According to rev-vdW-DF2, Hf1 Sc2 Te4 in Cmmm has a mean atomic volume of 27.8 Å³ per atom.
At the DFT (r2SCAN) level, Heusler Pd2MnGe in Fm-3m shows a reflectivity (450 nm) of 36 %, a reflectivity (550 nm) of 40 %, a reflectivity (633 nm) of 49 % and a reflectivity (650 nm) of 50 %.
According to DFT (r2SCAN), Cr2 Hf1 Mn1 S6 in R3 has a stiffness matrix element C15 of -0.4 GPa.
At the hybrid DFT (HSE06) level, As4 Ca4 Cd1 Zn1 in Cm shows a theoretical lowest direct bandgap of 1.702 eV.